[a learned potential, harmonic, on a structure that the potential relaxed and DFT didn't] defect chalcopyrite HgIn2Te4: ratio of the lowest phonon gap's upper edge to its lower (1 if there is no gap) by a learned potential = 1.2, zero-point energy by a learned potential = 19.2 meV per atom, vibrational entropy at 298 K by a learned potential = 331.1 J/(mol K)
[PBEsol+DMFT] CrPt5 (space group P4/mmm), -1% biaxial strain in the (001) plane: electronic heat capacity coefficient γ = 23.202 mJ/(mol K²)
[r2SCAN] Sc6Ge2SbSe3 (space group C2/m): energy above hull = 18 meV/atom, cohesive energy = 4.95 eV/atom, states at Fermi level = 0.21 per eV per atom, unenhanced Sommerfeld coefficient = 6.0 mJ/(mol K²), density = 4.95 g/cm³, formation energy with spin-orbit coupling = -1.445 eV/atom
[r2SCAN] ullmannite-type PdSbTe: isochoric heat capacity (50 K) = 32.1 J/(mol K), isochoric heat capacity (100 K) = 57.9 J/(mol K), isochoric heat capacity (200 K) = 69.9 J/(mol K), isochoric heat capacity (298 K) = 72.6 J/(mol K), isochoric heat capacity (600 K) = 74.4 J/(mol K), isochoric heat capacity (1000 K) = 74.7 J/(mol K)
[r2SCAN] Fe1 Ta5 (space group P4/mmm): energy above hull = 38 meV/atom, cohesive energy = 7.41 eV/atom, states at Fermi level = 0.85 per eV per atom, unenhanced Sommerfeld coefficient = 12.06 mJ/(mol K²), density = 15.75 g/cm³, formation energy with spin-orbit coupling = -0.007 eV/atom
[r2SCAN+rVV10] Cs3AcTh2Te6 (space group C2/m): energy above hull = 32 meV/atom, cohesive energy = 4.33 eV/atom, states at Fermi level = 0.58 per eV per atom, unenhanced Sommerfeld coefficient = 16.3 mJ/(mol K²), density = 6.19 g/cm³, formation energy with spin-orbit coupling = -1.502 eV/atom
[r2SCAN] Si1 Ti2 (space group I4/mcm): heat capacity at constant pressure at 300 K = 66.6 J/(mol K), specific heat at 300 K = 0.537 J/(g K), electrons part of heat capacity = 0.9 J/(mol K)
[LDA] BeS (beryllium sulfide) (space group P4_2/mnm): lowest optical phonon at the zone centre (negative if imaginary) = 63.50 cm⁻¹, mean linear thermal expansion coefficient at 300 K = 4.926 10⁻⁶/K, mean Grüneisen parameter at 300 K = 0.664, heat capacity at constant pressure at 300 K = 36.20 J/(mol K), entropy at 298.15 K = 31.28 J/(mol K) [expt.: BeS (F-43m): heat capacity 34.1 J/(mol K) (298 K), standard entropy 34 J/(mol K) (298 K)]
[PBEsol+DMFT] FeSn2 (space group I4/mcm): electronic heat capacity coefficient γ = 47.13 mJ/(mol K²)
[r2SCAN, harmonic] Ge4 Sc9 Si12 W11 (space group Pm), element: Ge: ratio of the lowest phonon gap's upper edge to its lower (1 if there is no gap) by r2SCAN = 1.07, zero-point energy by r2SCAN = 44.5 meV per atom, vibrational entropy at 298 K by r2SCAN = 925 J/(mol K), mean frequency of Ge's vibrations by r2SCAN = 222 cm⁻¹, mean force constant of Ge by r2SCAN = 229 N/m, root-mean-square displacement of Ge along one axis at 0 K by r2SCAN = 0.0346 Å
[r2SCAN] La3Ir4Ge4 (space group Immm): energy above hull = 0.0 meV/atom, cohesive energy = 6.00 eV/atom, states at Fermi level = 0.47 per eV per atom, unenhanced Sommerfeld coefficient = 12.2 mJ/(mol K²), density = 10.84 g/cm³, formation energy with spin-orbit coupling = -0.911 eV/atom
[r2SCAN] WRh2Cu (space group I4/mmm): energy above hull = 36 meV/atom, cohesive energy = 5.85 eV/atom, states at Fermi level = 0.41 per eV per atom, unenhanced Sommerfeld coefficient = 3.88 mJ/(mol K²), density = 13.8 g/cm³, formation energy with spin-orbit coupling = -0.157 eV/atom
[r2SCAN+U] Co1 Lu2 O14 S2 Te2 (space group P-1): vibrational entropy (50 K) = 42 J/(mol K), vibrational entropy (100 K) = 130 J/(mol K), vibrational entropy (200 K) = 294 J/(mol K), vibrational entropy (298 K) = 428 J/(mol K), vibrational entropy (600 K) = 722 J/(mol K), vibrational entropy (1000 K) = 970 J/(mol K)
[a learned potential, quasi-harmonic to first order, at constant pressure, on a structure that the potential relaxed and DFT didn't] Ca4 Mn1 O8 Ti1 (space group P-1): heat capacity at constant pressure at 300 K by a learned potential = 280 J/(mol K)
[r2SCAN] Sc2O2Te (space group P-3m1): entropy at 298.15 K = 116.35 J/(mol K)
[r2SCAN+rVV10] Ba4 Br3 Pb1 (space group I4/mmm): energy above hull = 17 meV/atom, cohesive energy = 3.76 eV/atom, states at Fermi level = 0.33 per eV per atom, unenhanced Sommerfeld coefficient = 6.32 mJ/(mol K²), density = 5.31 g/cm³, formation energy with spin-orbit coupling = -1.711 eV/atom
[r2SCAN] Heusler Cu2TiIn (space group Fm-3m): isochoric heat capacity (50 K) = 31.2 J/(mol K), isochoric heat capacity (100 K) = 67.2 J/(mol K), isochoric heat capacity (200 K) = 89.2 J/(mol K), isochoric heat capacity (298 K) = 94.8 J/(mol K), isochoric heat capacity (600 K) = 98.4 J/(mol K), isochoric heat capacity (1000 K) = 99.2 J/(mol K)
[r2SCAN+U] Cl18 Nb6 Rb2 V1 (space group R-3): vibrational entropy (50 K) = 92 J/(mol K), vibrational entropy (100 K) = 278 J/(mol K), vibrational entropy (200 K) = 616 J/(mol K), vibrational entropy (298 K) = 853 J/(mol K), vibrational entropy (600 K) = 1301 J/(mol K), vibrational entropy (1000 K) = 1642 J/(mol K)
[PBEsol+DMFT] Gd2CuO4 (gadolinium cuprate) (space group I4/mmm): electronic heat capacity coefficient γ = 3.325 mJ/(mol K²)
[r2SCAN] Ca1 F4 Sr1 (space group P4/mmm): isochoric heat capacity (50 K) = 19.8 J/(mol K), isochoric heat capacity (100 K) = 66.6 J/(mol K), isochoric heat capacity (200 K) = 117.0 J/(mol K), isochoric heat capacity (298 K) = 133.2 J/(mol K), isochoric heat capacity (600 K) = 145.2 J/(mol K), isochoric heat capacity (1000 K) = 148.2 J/(mol K)
[r2SCAN] Ir3 Nb2 Ta1 (space group P4/mmm): energy above hull = 14 meV/atom, cohesive energy = 7.64 eV/atom, states at Fermi level = 0.73 per eV per atom, unenhanced Sommerfeld coefficient = 10.38 mJ/(mol K²), density = 16.48 g/cm³, formation energy with spin-orbit coupling = -0.609 eV/atom
[r2SCAN] Mg3 Y4 (space group P6/mmm): energy above hull = 100 meV/atom, cohesive energy = 3.08 eV/atom, states at Fermi level = 1.54 per eV per atom, unenhanced Sommerfeld coefficient = 25.34 mJ/(mol K²), density = 3.51 g/cm³
[r2SCAN] Cu1 Rh2 Sc4 Zn1 (space group R-3m): energy above hull = 29 meV/atom, cohesive energy = 4.72 eV/atom, states at Fermi level = 0.61 per eV per atom, unenhanced Sommerfeld coefficient = 11.44 mJ/(mol K²), density = 6.23 g/cm³
[r2SCAN] Ca1 In1 Rh2 (space group Fm-3m): energy above hull = 59 meV/atom, cohesive energy = 4.32 eV/atom, states at Fermi level = 0.47 per eV per atom, unenhanced Sommerfeld coefficient = 4.40 mJ/(mol K²), density = 8.49 g/cm³